Calculated properties

crystal & space group & system & theory & lowest optical phonon frequency at Γ (imaginary shown as negative) [cm^-1] \\
\hline
ordered Sn0.6Ge0.4S2 & P-3m1 & -2.4% (0001) biaxial strain, out-of-plane dimension fixed & r²SCAN+rVV10 & 16.86 \\
Ti4Co2AuIn4 & P2/m & - & SevenNet-l3i5 (machine-learned potential) & 44.50 \\